DFT results

CuPd(110) coating on diamond-type C(111); r²SCAN+rVV10 with HSE06 band edges; Schottky barrier height for electrons: 3.63 eV
film of hcp Lu(0001) on rhombohedral Al<sub>2</sub>O<sub>3</sub>(01-12), coincidence cell 2; r²SCAN+rVV10 with HSE06 band edges (remark: this method failed a lab check: a barrier's change between two metals on one substrate); Schottky barrier height for electrons: 2.91 eV; Schottky barrier height for holes: 5.28 eV
film of orthorhombic Ti<sub>3</sub>B<sub>4</sub>(001) on cubic ScPtSb(110); r²SCAN+rVV10 with HSE06 band edges (remark: this method failed a lab check: a barrier's change between two metals on one substrate); Schottky barrier height for electrons: 0.78 eV; Schottky barrier height for holes: 0.00 eV
Pt(111) on Ca-ended CaSnO3(010) (orthorhombic perovskite structure); r²SCAN+rVV10 with HSE06 band edges; Schottky barrier height for electrons: 1.28 eV
amorphous Al1O1.09N0.27 on monolayer WS2; r²SCAN with hybrid band edges (remark: a learned potential made the glass; this method failed its lab check); electron injection barrier: 1.687 eV; hole injection barrier: 2.151 eV
C54-TiSi<sub>2</sub>(111)/Si(001) interface with P substituted for Si, 1.12 x 10^14 cm^-2; HSE (remark: an idealized interface; the same calculation in r2SCAN failed its lab check); electron Schottky barrier height: 0.44 eV; Schottky barrier height for holes: 0.71 eV
film of tetragonal Nb<sub>5</sub>Te<sub>4</sub>(110) on rhombohedral NaHoS<sub>2</sub>(10-14); r²SCAN+rVV10 with HSE06 band edges (remark: this method failed a lab check: a barrier's change between two metals on one substrate; 4f levels left out); Schottky barrier height for electrons: 1.00 eV; Schottky barrier height for holes: 2.11 eV
P-3m1 PdTe2(0001) on I-4 InPS4(100); r²SCAN+rVV10 with HSE06 band edges (remark: this method failed a lab check: a barrier's change between two metals on one substrate); Schottky barrier height for electrons: 1.65 eV; Schottky barrier height for holes: 1.81 eV
Ru(0001) coating on polar orthorhombic hafnia-type HfO<sub>2</sub>(110); r²SCAN+rVV10 with HSE06 band edges; Schottky barrier height for electrons: 2.91 eV
Zr<sub>2</sub>Cu/diamond(111); r²SCAN with HSE06 band edges (remark: this method failed its lab check); Schottky barrier height for electrons: 3.90 eV; Schottky barrier height for holes: 1.40 eV
Rh(001) coating on PbWO<sub>4</sub>(101); r²SCAN+rVV10 with HSE06 band edges; Schottky barrier height for electrons: 2.21 eV
HfN/SiGe(001); r²SCAN with HSE06 band edges (remark: this method failed its lab check); Schottky barrier height for electrons: 0.82 eV; Schottky barrier height for holes: 0.21 eV
NbRh/diamond(001); r²SCAN with HSE06 band edges (remark: this method failed its lab check); Schottky barrier height for electrons: 4.07 eV; Schottky barrier height for holes: 1.23 eV
P63/mmc NiSb(10-10) on Fm-3m MgS(100); r²SCAN+rVV10 with HSE06 band edges (remark: this method failed a lab check: a barrier's change between two metals on one substrate); Schottky barrier height for electrons: 2.21 eV; Schottky barrier height for holes: 1.62 eV
PdCu/3C-SiC(001); r²SCAN with HSE06 band edges (remark: this method failed its lab check); Schottky barrier height for electrons: 0.85 eV; Schottky barrier height for holes: 1.37 eV
film of hexagonal VP(10-10) on cubic Si(100); r²SCAN+rVV10 with HSE06 band edges (remark: this method failed a lab check: a barrier's change between two metals on one substrate); Schottky barrier height for electrons: 0.699 eV; Schottky barrier height for holes: 0.417 eV
film of fcc Au(111) on cubic CaO(100); r²SCAN+rVV10 with HSE06 band edges (remark: this method failed a lab check: a barrier's change between two metals on one substrate); Schottky barrier height for electrons: 3.86 eV; Schottky barrier height for holes: 1.45 eV
monolayer WSi2N4 on PtTe2; r²SCAN+rVV10 with HSE06 band edges (remark: this method failed a lab check: a barrier's change between two contacts, against spectra); Schottky barrier height for electrons: 1.376 eV; Schottky barrier height for holes: 1.318 eV
film of antifluorite Rh<sub>2</sub>P(100) on cubic CaO(100); r²SCAN+rVV10 with HSE06 band edges (remark: this method failed a lab check: a barrier's change between two metals on one substrate); Schottky barrier height for electrons: 2.36 eV; Schottky barrier height for holes: 2.96 eV
film of NaTl-type LiGa(100) on orthorhombic Ag<sub>2</sub>SO<sub>4</sub>(001); r²SCAN+rVV10 with HSE06 band edges (remark: this method failed a lab check: a barrier's change between two metals on one substrate); Schottky barrier height for electrons: 0.841 eV; Schottky barrier height for holes: 2.32 eV
film of monoclinic Ni<sub>3</sub>Sn<sub>4</sub>(100) on rhombohedral RbLuO<sub>2</sub>(10-11); r²SCAN+rVV10 with HSE06 band edges (remark: this method failed a lab check: a barrier's change between two metals on one substrate); Schottky barrier height for electrons: 1.79 eV; Schottky barrier height for holes: 3.38 eV
HfSi/Si(001), with interfacial P; r²SCAN with HSE06 band edges (remark: this method failed its lab check); Schottky barrier height for electrons: 0.36 eV; Schottky barrier height for holes: 0.76 eV
film of orthorhombic Nb<sub>2</sub>B<sub>3</sub>(010) on cubic Lu<sub>2</sub>Ti<sub>2</sub>O<sub>7</sub>(100); r²SCAN+rVV10 with HSE06 band edges (remark: this method failed a lab check: a barrier's change between two metals on one substrate); Schottky barrier height for electrons: 0.41 eV; Schottky barrier height for holes: 3.86 eV
film of fcc Cu(100) on tetragonal InGaP<sub>2</sub>(001) [zincblende (100)]; r²SCAN+rVV10 with HSE06 band edges (remark: this method failed a lab check: a barrier's change between two metals on one substrate); Schottky barrier height for electrons: 1.05 eV; Schottky barrier height for holes: 0.732 eV
Pd<sub>2</sub>Ga/3C-SiC(110); r²SCAN with HSE06 band edges (remark: this method failed its lab check); Schottky barrier height for electrons: 0.69 eV; Schottky barrier height for holes: 1.53 eV
film of hexagonal YGa<sub>2</sub>(11-20) on orthorhombic BaCl<sub>2</sub>(001); r²SCAN+rVV10 with HSE06 band edges (remark: this method failed a lab check: a barrier's change between two metals on one substrate); Schottky barrier height for electrons: 1.96 eV; Schottky barrier height for holes: 4.29 eV
Pm-3m TbZn(111) on P-3m1 Cs2PtC2(10-10); r²SCAN+rVV10 with HSE06 band edges (remark: this method failed a lab check: a barrier's change between two metals on one substrate; 4f levels left out); Schottky barrier height for electrons: 0.00332 eV; Schottky barrier height for holes: 1.51 eV
Yb<sub>3</sub>Si<sub>5</sub>/InAs(001); r²SCAN with HSE06 band edges (remark: this method failed a lab check: a barrier's change between two contacts on one III–V crystal; this method failed a lab check: a barrier's change between two nitrides or other such compounds on Si or Ge); Schottky barrier height for electrons: -0.76 eV; Schottky barrier height for holes: 1.01 eV
PdHg (110) contact to BaSnF6 (11-20); r²SCAN+rVV10 with HSE06 band edges (remark: this method failed a lab check: a barrier's change between two metals on one substrate); Schottky barrier height for electrons: 0.932 eV; Schottky barrier height for holes: 6.82 eV
Mo(110) coating on anatase-type TiO<sub>2</sub>(101); r²SCAN+rVV10 with HSE06 band edges; Schottky barrier height for electrons: 0.105 eV
Ti<sub>3</sub>Ir/AlAs(110); r²SCAN with HSE06 band edges (remark: this method failed its lab check); Schottky barrier height for electrons: 0.68 eV; Schottky barrier height for holes: 1.31 eV
CoSi on Cd2SeTe(001); r²SCAN with HSE06 band edges (remark: this method failed a lab check: a barrier's change between two contacts on one III–V crystal; this method failed a lab check: a barrier's change between two nitrides or other such compounds on Si or Ge); Schottky barrier height for electrons: 0.0780 eV; Schottky barrier height for holes: 1.02 eV